| compound | space group | functional | spontaneous magnetization [T] | P(EF) [%] |
|---|---|---|---|---|
| Mn3Nb(PO4)6 | R3 | r2SCAN+U | 0.055 | 94 |